{"formula": "Cs2WO4", "sg": "Pnma, no. 62", "case": "(012) face", "xc": "r2SCAN+rVV10", "remark": "perhaps lowered by a distortion", "surface energy [J m⁻²]": 0.38}
{"formula": "MnNi2", "sg": "I41/amd, no. 141", "case": "(114) face", "xc": "r2SCAN meta-GGA", "surface energy [J m⁻²]": 2.24}
{"formula": "Ta4N5", "sg": "I4/m, no. 87", "case": "(100) face, d_slab = 3.4 Å", "xc": "MACE-MPA-0 (machine-learned potential)", "surface energy [J m⁻²]": 1.88}
{"formula": "V6MnSi", "sg": "Pm-3", "case": "(201) surface", "xc": "r2SCAN meta-GGA", "surface energy [J m⁻²]": 2.78}
{"formula": "Pr2O2Se", "sg": "P-3m1, no. 164", "case": "(01-11) face, O termination above Pr", "xc": "r2SCAN meta-GGA", "surface energy [J m⁻²]": 0.65}
{"formula": "V12Cu3Ga4AlN4", "sg": "R3, no. 146", "case": "(11-23) face", "xc": "DFT (PBEsol)", "surface energy [J m⁻²]": 2.82}
{"formula": "Hf3MnFe8", "sg": "P3m1, no. 156", "case": "(0001) face", "xc": "r2SCAN meta-GGA", "surface energy [J m⁻²]": 2.33}
{"formula": "LiCaP", "sg": "Pnma", "case": "(010) surface", "xc": "r2SCAN meta-GGA", "surface energy [J m⁻²]": 0.90}